ScInAl2O6 [No. 146] was studied in DFT-r2SCAN, where its unit cell volume (hexagonal axes) equals 299.1 Å³ and its number of formula units Z equals 3. Within r²SCAN+rVV10, ScGeTe3 [No. 11] is found to have a unit cell volume of 296.7 Å³, a number of formula units Z of 2 and a volume per atom of 29.67 Å³.